According to HSE06 hybrid DFT, interstitial hafnium diffusion in bixbyite O₃Y₂ (q=+4) (remark: r2SCAN's barrier changed by -0.49 eV from the smaller supercell to the larger, so it may not be converged in the cell's size; In r2SCAN a form with the displaced host atom further from the guest, or the host further rearranged, lies up to 0.4 eV below the lowest compact form) has a migration barrier (in all three dimensions) of 1.65 eV.
According to r2SCAN meta-GGA, cobaltite (AsCoS) has a field gradient Vzz (Co) of -3.30 ×10²¹ V/m², a field gradient's asymmetry (Co) of 0.06, a quadrupole coupling size (Co) of 33.5 MHz, a highest NQR line (Co) of 7.17 MHz, a field gradient Vzz (As) of 24.9 ×10²¹ V/m² and a field gradient's asymmetry (As) of 0.06.
According to r2SCAN meta-GGA, Sr3LaZn4 (P4/mmm) has a mean Bader charge (Sr) of 1.23 e, a mean Bader charge (La) of 1.12 e and a mean Bader charge (Zn) of -1.20 e.
According to r2SCAN meta-GGA, Sc3Pd2Si4 (C2/m) has an interband ε2 (3 eV) of 13 and an interband ε2 (5 eV) of 9.2.